DFT results

r2SCAN gives olivine-type GeMg2S4 an isochoric specific heat at 298 K of 0.620 J/(g K).
SCAN predicts that B1 vanadium(IV) carbide has a density of states within about 0.4 eV of the Fermi level of 0.533 states/eV per atom.
r²SCAN+rVV10 gives SnO (tin(II) oxide) (space group Pca2_1, no. 29) a hole density of states mass of 1.5 m_e, an effective density of valence states at 300 K of 4.6e+19 per cm³ and a distance to the next valence band of 0.68 eV.
r2SCAN predicts that CoNi2 (space group I4/mmm, no. 139) has a net magnetic moment of 1.1 μB/atom.
PBEsol predicts that Ni4O5Zn(100) (space group C2/m, no. 12) (t_film = 12.8 Å) (remark: not the ground state; doubtful) has a work function of 5.8 eV.
r²SCAN + spin-orbit coupling predicts that electrons in the conduction band of PSiZn (space group C2/m, no. 12) (remark: The undoped crystal's own electrons and holes change the coefficient by 10 μV/K or more up to 10¹⁹ per cm³ at 300 K, up to 10¹⁹ at 600 K and up to 10²⁰ at 900 K, and the second set's often at heavier doping and lower temperature too. Those values hang on the overlap, and on giving electrons and holes the same relaxation time. r2SCAN can close a real gap. HSE06 gives these bands a gap of 0.37 eV) has a highest power factor over relaxation time (with a coefficient of at least 100 microvolt per K, 300 K) of 3.0 ×10¹⁰ W/(m K² s) and a highest power factor over relaxation time (with a coefficient of at least 100 microvolt per K, 600 K) of 51 ×10¹⁰ W/(m K² s).
GAM predicts that B1 thallium monochloride ((110) in-plane biaxial strain of -1%) (remark: without LO-TO splitting) has a highest zone-center phonon frequency of 72 cm-1. As measured, unstrained TlCl (Pm-3m) has a zone-centre TO phonon of 63.2 cm⁻¹.
r2SCAN gives AuBa2Zn (space group P4/mmm, no. 123) a mean interband ε2 from 800 to 2500 nm of 17.
r²SCAN+rVV10 predicts that CdSnTe4Tl2 (space group I-42m, no. 121) (evaluated at temperature T = 300 K) has a lattice thermal conductivity of 0.38 W/(m K), an isotopically pure lattice thermal conductivity of 0.38 W/(m K), a lattice thermal conductivity in 100 nm grains of 0.33 W/(m K), a lattice thermal diffusivity of 0.31 mm²/s, an isochoric heat capacity of 1.25 MJ/(m³ K) and a heat capacity weighted anharmonic linewidth percent of frequency of 6.6.
LDA predicts that a neutral H interstitial (H(i)) in CdF6K2Na (space group I4/m, no. 87) (30-atom cell, chemical potentials of the pure elements) (remark: doubtful: it includes the strain energy of another functional's geometry) has a formation energy of -3.9 eV.
PBEsol predicts that GaSb (gallium(III) antimonide) has a highest zone-centre vibration of the computed cell of 218.1 cm⁻¹.
OFR2 predicts that Ge2Si3Sn (space group I-4m2, no. 119) has a volume of 23 Å³/atom.
PBEsol gives K3Tl3H4F2 (space group C2) a volume of 21 Å³/atom.
r²SCAN with HSE06 band edges predicts that Ce on In's site in InAl3P4 (space group P-43m) has a zero phonon line (electron capture at charge +1) of 1.83 eV, a relaxation energy (electron capture at charge +1) of 0.12 eV, an emission peak if radiative (electron capture at charge +1) of 1.71 eV and an emission width at 300 K (electron capture at charge +1) of 0.19 eV.
PET-MAD-S 1.6 (machine-learned potential) predicts that Bi2MgSr2 (space group Cmc2_1, no. 36) has a volume of 36 Å³/atom.
r2SCAN gives CoHfSi(001) (space group Pnma, no. 62) (terminated by Co over Si) a moment within spheres of topmost atoms (Co) of 1.71 μB.
r2SCAN predicts that gamma-lithium iodate has a powder d of 5.64 pm/V, a largest d with pump and harmonic polarised alike of 7.25 pm/V and a Miller ratio of 0.552 pm/V.
r2SCAN gives HfPd2Y (space group R-3m, no. 166) an electrons per atom (filled shells, Y 4d) of 2.0, a band centre from the Fermi level (filled shells, Y 4d) of -2.23 eV, an electrons per atom (filled shells, Hf 5d) of 2.8, a band centre from the Fermi level (filled shells, Hf 5d) of -2.37 eV, an electrons per atom (filled shells, Pd 4d) of 9.2 and a band centre from the Fermi level (filled shells, Pd 4d) of -3.67 eV.
r2SCAN predicts that BaMn3O12P3(110) (space group Imma, no. 74) (terminated by a half-occupied layer of Mn over O) has a work function of 4.9 eV.
r2SCAN predicts that Sc2Ag4In3 (space group P-3m1) has a unscreened plasma energy of free electrons of 3.76 eV, a least unscreened plasma energy over polarisations of 3.62 eV, a lowest plasmon of 11.22 eV, a plasmonic quality −ε1/ε2 at 633 nm of 0.11, a sunlight absorbed by an opaque piece of 39 % and a daylight through a 10 nm film of 23 %.
r2SCAN gives the (11-20) surface of Tb3NiAlO7 (space group P63) (remark: on (11−20), C next to Tb, H to O) a barrier to splitting gaseous CH4 in r2SCAN of 0.71 eV, a barrier to splitting adsorbed CH4 in r2SCAN of 1.08 eV, a transition-state energy for splitting CH4 in r2SCAN of 0.71 eV and an energy of CH4's fragments side by side in r2SCAN of 0.46 eV.
PBEsol+DMFT at 600 K predicts that Cr3N8Th4 (space group I4/mmm, no. 139) (double counting: following, bands: pbesol, kelvin: 600) has a magnetic ions' share of the states at the poorer edge of the gap by DMFT, taken as 0 if there is no gap or a wide band sets it of 0.00 %.
HSE06 predicts that GaInO2 (space group R-3m, no. 166) has a theoretical band gap of 0.0 eV.
r2SCAN predicts that Al4ScY(110) (space group F-43m, no. 216) (terminated by 2 Al over YScAl2) has a work function of 4.4 eV.